First-principles data

We ran r2SCAN meta-GGA on IrSr2O4 (I41/acd, tetragonal) and found that its Fermi-level density of states is 0.34 per eV per atom. When Ni2Zr (Cmcm, orthorhombic) is calculated with r2SCAN meta-GGA, the Fermi-level density of states is 0.77 per eV per atom. When Sn3Ni12V (P4/mmm, tetragonal) is calculated with r2SCAN meta-GGA, the Fermi-level density of states is 0.27 per eV per atom. We ran r2SCAN meta-GGA on Ca2PtSi3 (Fmmm) and found that its Fermi-level density of states is 0.33 per eV per atom. When Sn5Ag3Ba2 (P-4m2, tetragonal) is calculated with r2SCAN meta-GGA, the Fermi-level density of states is 0.31 per eV per atom. We ran r2SCAN meta-GGA on ZrHfCSe (P63mc, hexagonal) and found that its Fermi-level density of states is 0.16 per eV per atom. We ran r2SCAN meta-GGA on PdNi6Ca3B2 (R-3m, rhombohedral) and found that its Fermi-level density of states is 0.20 per eV per atom. When Pd13P2 (P-1, triclinic) is calculated with r2SCAN meta-GGA, the Fermi-level density of states is 0.43 per eV per atom. When AuPd2Ba5 (I4/mcm, tetragonal) is calculated with r2SCAN meta-GGA, the Fermi-level density of states is 0.61 per eV per atom. We ran r2SCAN meta-GGA on Cu5NiSc6 (Cmmm, orthorhombic) and found that its Fermi-level density of states is 0.62 per eV per atom. We ran r2SCAN meta-GGA on Al3In8Sr3 (Immm, orthorhombic) and found that its Fermi-level density of states is 0.38 per eV per atom. When MnPd3Ge2 (Pnma) is calculated with r2SCAN meta-GGA, the Fermi-level density of states is 0.29 per eV per atom.